First-principles data

r2SCAN+rVV10 predicts that Tl2CN2 [P-1] has a convex hull distance ΔE_hull of 83 meV/atom, a cohesive energy E_c of 4.34 eV atom⁻¹, a ρ_calc of 7.60 g/cm^3 and a spin-orbit-corrected formation energy per atom of 0.115 eV atom⁻¹.

r2SCAN+rVV10 gives KGaBiSb2As [Pnma] a ρ_calc of 5.75 g/cm^3, a formation energy with respect to competing phases of 5 meV/atom and a cohesive energy E_c of 2.86 eV atom⁻¹.

DFT-r2SCAN predicts that Ba5Ca [C2/m] has a Ba 5p electron count per atom (filled states) of 6.0 and a centroid of the occupied Ba 5p PDOS (E_F = 0) of -14.77 eV.

DFT-r2SCAN predicts that AgIrS2 [R-3m] has a minimum Ir–S interatomic distance of 2.37 Å and a minimum Ag–S interatomic distance of 2.38 Å.

DFT-r2SCAN gives CsCl-type CaPd [Pm-3m] a cell volume per atom of 21.5 Å^3/atom.

DFT-PBEsol gives Nb2VSe4 [C2/m] a current-weighted carrier mean free path ℓ (300 K) of 1.7 nm and an absolute value of the transport spin polarization of 0.0 %.

HSE06+SOC gives RhSi [P21/c] an intrinsic Seebeck coefficient along the least conductive principal axis at 300 K of 35 uV/K, an intrinsic Seebeck coefficient along the least conductive principal axis at 600 K of 53 uV/K and an intrinsic Seebeck coefficient along the least conductive principal axis at 900 K of 50 uV/K.

Stillinger-Weber (force field) gives ordered ZnSe0.2Te0.8 [Cm] a bulk elastic modulus of 62 GPa.